First-principles data

Calculations on a (01-18)-oriented Sc4CO3 surface [No. 166] with r2SCAN meta-GGA yield a surface energy of 1.25 J m⁻².
Calculations on a (201)-oriented Hf26N35 surface [No. 12] with r2SCAN meta-GGA yield a surface energy of 1.29 J m⁻².